Computed values

Li₄Se₈Tm₃Y (R3̄m, #166)
functional: r2SCAN shifted to the HSE06 gap
remark: 4f levels left out
theoretical onset above band gap: 1.17 eV
onset of direct absorption at 10 per μm: 3.67 eV
direct absorption at 589 nm: 0.00 per μm
efficiency of an ideal solar cell 0.5 μm thick by direct absorption: 0.8 %